| crystal | space group | functional | remark | result |
|---|---|---|---|---|
| ScFeGe | P-62m | r²SCAN | - | cell volume 146.9 Å³; number of atoms in the cell 9 |
| SrSiF₆ | R3̄m | r2SCAN+rVV10 | - | cell volume (hexagonal axes, 24 atoms) 274.1 Å³ |
| Rb₂AuCuSe₂ | C2/m | LDA | - | cell volume (12 atoms) 373.5 Å³ |
| YAg₂Al₃ | P6/mmm | MACE-MPA-0 (machine-learned potential) | - | cell volume 113.4 Å³; number of atoms in the cell 6; volume per atom 18.89 Å³ |
| CaLaLiIn | P4̄3m | PBEsol | - | cell volume (Z = 4) 455.2 Å³ |
| Co5(P2O7)4 | P-1 | r2SCAN+U | - | cell volume (Z = 1) 504.7 Å³ |
| K₂SnGeCl₆ | Pm | PET-OMAD-S (machine-learned potential) | - | cell volume 293.9 Å³; number of formula units Z 1 |
| HfZrOsSn2 | I4mm | r²SCAN | - | cell volume (10 atoms) 219.2 Å³ |
| IrTe₂ | C2/m | PBE+D3(BJ) | - | cell volume 425.2 Å³; number of formula units Z 6 |
| Fr3HCl2 | P-3m1 | AM05 | - | cell volume (6 atoms) 255.7 Å³; volume per atom 42.62 Å³ |
| BaSn₂Ge | I4̄2m | HSE06 | - | cell volume 938.7 Å³; number of atoms in the cell 32 |
| NaAgCO₃ | P6₃/mmc | r²SCAN | - | cell volume (12 atoms) 146.2 Å³; volume per atom 12.18 Å³ |
| lacunar spinel GaTa₄Se₈ | - | PBE | - | cell volume (Z = 4) 1158 Å³; volume per atom 22.26 Å³ |
| CsNiS2 | Immm | PBEsol | - | cell volume (Z = 4) 418.3 Å³; volume per atom 26.14 Å³ |
| ordered CuGa₀.₅Al₀.₅Te₂ | I4̄ | PBEsol | - | cell volume (16 atoms) 429.9 Å³ |
| Ca2Mg3Pd4 | Cmce | r²SCAN | - | cell volume (Z = 4) 709.9 Å³ |
| Fe₄CoAl₂ | R3̄m | r²SCAN | - | cell volume (hexagonal axes, Z = 3) 251.6 Å³; volume per atom 11.98 Å³ |
| TaNb₅N₆ | P6̄2m | rMS-RPBEl | - | cell volume 127.7 Å³; number of atoms in the cell 12 |
| TiMoN2 | P4/mmm | MACE-MPA-0 (machine-learned potential) | - | cell volume 39.16 Å³; number of formula units Z 1 |
| Sr₄HgCdSn₂ | R3̄m | r²SCAN | - | cell volume (hexagonal axes) 787.9 Å³; number of formula units Z 3 |
| Pb₃Ti₂ZrO₉ | P4/mmm | revPBE | - | cell volume 202.1 Å³; number of atoms in the cell 15 |
| K₂LaAg(BO₃)₂ | P2₁/c | r²SCAN | - | cell volume 705.1 Å³; number of formula units Z 4; volume per atom 14.69 Å³ |
| TlCdSb | Pnma | SevenNet-0 (machine-learned potential) | - | cell volume 364.9 Å³; number of formula units Z 4; volume per atom 30.41 Å³ |
| HgPbCl6 | R-3 | PET-MAD-S 1.6+D3(BJ) (machine-learned potential) | - | cell volume (hexagonal axes) 621.8 Å³; number of formula units Z 3; volume per atom 25.91 Å³ |
| rutile RuO₂ | - | WC | - | cell volume (Z = 2) 62.13 Å³ |
| CaBeGe | P4/nmm | r²SCAN | - | cell volume (6 atoms) 111.7 Å³ |
| K3InF6 | Fm-3m | PBEsol | - | cell volume 746.1 Å³; number of atoms in the cell 40 |
| NiZnAl | Pmmm | PBEsol | - | cell volume 43.91 Å³; number of formula units Z 1 |
| ZrCo₄B₄ | P4₂/n | r²SCAN | - | cell volume (18 atoms) 165.8 Å³ |
| NiGeO₃ | R32 | r²SCAN | - | cell volume (hexagonal axes) 285.0 Å³; number of atoms in the cell 30 |
| CoNi₂Al₃ | P4/mmm | LDA | doubtful | cell volume 135.3 Å³; number of atoms in the cell 12 |
| LaCeCu2Ge2 | P-6m2 | MACE-MPA-0 (machine-learned potential) | - | cell volume 257.8 Å³; number of formula units Z 2 |